(001)-oriented ordered Mg0.25Zn0.75Se surface (I-42m), a half-occupied layer of Zn termination above 2 Se, from the bulk band edges by HSE06 → E_vac − E_VBM 6.19 eV
CoGaZr (P-62m) by r2SCAN → Curie-Weiss temperature θ_CW 96 K
Mg3SeTe2 (Cc), Mn_Mg, site at 0.03 0.42 0.02, multiplicity 4, Wyckoff letter a by r²SCAN+rVV10 with HSE06 band edges (remark: further charges may be stable) → no-phonon line energy for electron trapping by the defect in charge state +1 2.96 eV, relaxation energy E_rel (electron capture, initial charge +1) 0.23 eV, mean phonon energy ħω for electron capture at q = +1 28 meV, photoluminescence peak energy for radiative recombination of a conduction-band electron with the defect in charge state +1 2.73 eV
STa2 (P4/nmm) by r²SCAN+rVV10 → elastic shear modulus 71.2 GPa, Young's modulus 174 GPa, Poisson's coefficient ν 0.22, theoretical density 12.9 g/cm3, bulk modulus 81.0 GPa, universal anisotropic index 1.8
Ga3Zn5 (Cmmm) by r2SCAN (remark: elastically unstable) → elastic modulus c44 -2.1 GPa, elastic modulus c55 -5.2 GPa, elastic modulus c66 -3.7 GPa
FO2Ta (Imma), conduction electrons by HSE06 with spin–orbit coupling → maximum PF/τ at 300 K 19 ×10¹⁰ W/(m K² s), maximum PF/τ at 600 K 55 ×10¹⁰ W/(m K² s), maximum PF/τ at 900 K 93 ×10¹⁰ W/(m K² s)
Ag2CdGeS4 (I-42m), -1% uniaxial strain along [100] by r2SCAN → strain energy E_s 0.200 meV per atom, uniaxial stress σ (positive in tension) -0.276 GPa
CaF6Sn (R-3) by GW (G0W0@r²SCAN) → computed band gap 10.91 eV
C10H6Cl6CoN2 (P-4b2) by r²SCAN+rVV10 → EFG V_zz (Co) 10.9 ×10²¹ V/m², η_Q(Co) 0.57, magnitude of C_Q(Co) 110 MHz, highest NQR transition frequency for Co 22.9 MHz, EFG V_zz (N) -6.85 ×10²¹ V/m², η_Q(N) 0.19
ordered Ge0.5Si0.5O2 (I-4) by phonons at Γ and the response to a field (r²SCAN) → static dielectric constant ε_s (AMSET input) 4.3, effective energy of the polar optical phonons 75 meV
nickelpicromerite (K2Ni(SO4)2·6H2O), (001) slab, H termination above a half-occupied layer of H, OH, 2 O, KH and SO2H by r²SCAN+U → E_SS − E_V (filled surface states) 0.72 eV, surface LUMO depth below the bulk conduction band minimum 0.40 eV, mean tensile surface stress (τ_11 + τ_22)/2 0.1 N/m
CrLa2O6Zn (P-1) by HSE06 → largest absolute integrated magnetization in any Cr atomic sphere 1.67 μB
Zn2SSe (I-42d) by PBEsol → volume 20.7 A^3/atom
CaCl6InY (P-31c) by r²SCAN+rVV10 → volume 30.8 A^3/atom
GaOSbSr (P63mc) by r2SCAN → energy separation ΔE to the next valence band 0.00 eV
ScTiCu4Ga2 (P4/mmm) by r2SCAN → interband imaginary permittivity ε″ at 0.5 eV 31, interband imaginary permittivity ε″ at 0.75 eV 21, interband imaginary permittivity ε″ at 1 eV 15, interband imaginary permittivity ε″ at 1.25 eV 20, interband imaginary permittivity ε″ at 1.5 eV 22, interband imaginary permittivity ε″ at 2 eV 13
diamond cubic Si (Fd-3m), N on Si's site next to S on Si's site by HSE06 → association energy for N_Si⁰ + S_Si¹⁺ ⇌ (N_Si–S_Si)¹⁺ (energy released on pairing) 2.73 eV, association energy for N_Si⁰ + S_Si⁰ ⇌ (N_Si–S_Si)⁰ (energy released on pairing) 2.58 eV
ordered Ba0.5Ca0.5N2 (C2) by HSE06 → computed band gap 0.21 eV
Hf6InN (R-3) by r2SCAN → average Bader volume of Hf 19.8 Å3, average Bader volume of In 26.5 Å3, average Bader volume of N 12.0 Å3
BaCaSi (P4/nmm) by r2SCAN → Ba RMS displacement per axis at 298 K 0.145 Å, Ca RMS displacement per axis at 298 K 0.111 Å, Si RMS displacement per axis at 298 K 0.113 Å
MoNi3Pt3 (P63/m) by r2SCAN → unscreened free-electron (Drude) plasma energy 2.57 eV, smallest principal value of unscreened ħω_p 2.47 eV, plasmonic FOM (−Re ε/Im ε) at 633 nm 0.29, solar absorptance of an opaque sample 31 %, VLT (10 nm film) 13 %, hyperbolic window width 0.00 eV
CaFe2O4-type In2O4Sr by PBEsol → wavenumber of the lowest-lying optical phonon at the Brillouin zone centre (negative if imaginary) 68.94 1/cm, mean high-frequency relative permittivity 4.681, direction-averaged n(0) 2.163
O3SiSr (Pm-3m) by r²SCAN with HSE06 band edges → Fermi-level limit for hole doping measured upward from the top of the valence band 0.86 eV, n-type pinning energy below the conduction band minimum 0.51 eV
Cu9Mn3P7Pr2 (P-6) by r2SCAN → formation energy per atom -0.57 eV atom⁻¹